Computed values

| Compound | Space group | Case | Method | Static dielectric constant εs (AMSET input) | Effective energy of the polar optical phonons [meV] |
|---|---|---|---|---|---|
| PbHfS₃ | No. 62 | temperature: 300, carriers: holes, doping: 19 | phonons at Γ and the response to a field (r2SCAN+rVV10) | 25.0 | 26 |